compound & symmetry & method & share of Rashba's pattern in the valence edge's spins in HSE06 [%] \\
\hline
Bi2PTe3IBr2 & P31m & HSE06 with spin-orbit coupling & 100 \\